Calculated properties

Cs2Li3CrO4 (Ibam)
functional: DFT-r2SCAN
remark: other calculations of this phase find no net moment
total magnetic moment per formula unit: 3.0 μB

barium hexafluoronickelate(IV) (R-3m)
functional: r2SCAN+U
net magnetic moment per formula unit: 0.00 μB